DFT results

[r2SCAN] Mg2Pd4Pt2B in #139: Pd 4d partial density of states at the Fermi level per eV per Pd atom = 0.29, Pt 5d partial density of states at the Fermi level per eV per Pt atom = 0.44, B 2p partial density of states at the Fermi level per eV per B atom = 0.20